Computed values

Formula; Space group; Functional; Visible light transmittance of a 10 nm film [%]; Width of the hyperbolic frequency range [eV]; Mean ε2 over 800–2500 nm (interband only, no Drude term)
Sc3Zr2TiN6; C2/m; r2SCAN meta-GGA; 84; 0.00; 9.3
orthorhombic NbTi2N3; Immm; r2SCAN meta-GGA; 53; 0.00; 36
LaNb2O6; C2/m; r2SCAN meta-GGA; 82; 1.20; 1.9
orthorhombic InAu3Sr4; Pmm2; r2SCAN meta-GGA; 52; 0.00; 32
monoclinic AuPt5La6; C2/m; r2SCAN meta-GGA; 53; 0.00; 16
tetragonal NiCu3S4; I-42m; r2SCAN meta-GGA; 77; 0.00; 29
La2CuAu; P21/m; r2SCAN meta-GGA; 42; 0.00; 42
monoclinic Ag4Mg2Sr3; C2/m; r2SCAN meta-GGA; 47; 0.00; 33
tetragonal Ag3Ca5; I4/mcm; r2SCAN meta-GGA; 53; 0.00; 36
SrCu2Ga; R-3m; r2SCAN meta-GGA; 53; 0.47; 15
rhombohedral Nb3TiZr3N8; R-3m; r2SCAN meta-GGA; 63; 0.00; 29